Crystal  Space group  Functional  Result
Zn₄B₆O₁₃  No. 217  r²SCAN  mean refractive index change per unit pressure -0.51 10⁻³ per GPa; maximum stress-optic coefficient 3.46 per TPa; highest AO figure of merit for longitudinal acoustic waves 0.37 10⁻¹⁵ s³/kg; max. Brillouin FOM (n⁷p²/ρv) 1.7 10⁻⁹ m² s/kg
Te2S  P21  r2SCAN+rVV10  formation enthalpy 0.02 eV/atom